Calculated properties

GaP with 1×10¹⁷ cm⁻³ Cd at +0.45% strain by VASP (r²SCAN) → Eb 66.9 meV, ⟨r²⟩^(1/2) 1.81 nm, temperature at which carriers freeze out 210 K